When MgIr2 (P63/mmc) is calculated with r²SCAN, the ħω_p,a is 4.8 eV and the plasma energy along the c axis is 4.2 eV.
We ran PBEsol + SOC on TiTa5Ir2 (P-4m2) and found that its ω_p is 3.7 eV, its RMS Fermi speed is 0.40 ×10⁶ m/s, its total density of states at E_F (spin up + spin down) is 0.56 per eV per atom, its λ_e-ph is 0.32, its transport electron-phonon coupling constant is 0.33 and its median phonon energy weighted by α_tr²F(ω)/ω is 16 meV.